Simulation summary

Crystal & Space group & Theory & Result \\
\hline
InAg$_3$Ba$_2$ & Cm, monoclinic & DFT (PBEsol) & conventional cell volume 331.3 Å³; number of atoms in the cell 12 \\
RhAgS$_2$ & R3m, rhombohedral & HSE06 hybrid DFT & conventional cell volume (hexagonal axes, 12 atoms) 217.8 Å³ \\
La6SbTe3S2 & C2/m & r²SCAN+rVV10 & conventional cell volume (Z = 2) 744.0 Å³; volume per atom 31.00 Å³ \\
Pd3Se2 & R32 & DFT (PBEsol) & conventional cell volume (hexagonal axes) 275.0 Å³; number of formula units Z 3 \\